Crystal	Symmetry	Theory	Optical transmission window width above the lowest-energy plasmon [eV]	Hyperbolic bandwidth [eV]	C*	Perceptual lightness L*	Redness (a*)	CIE b*
Ag2Cl2O4Sr3	#139	DFT-r2SCAN	0.00	1.17	11	37	8	-8
Li2RhSb	#216	DFT-r2SCAN	0.00	0.00	5	77	-5	1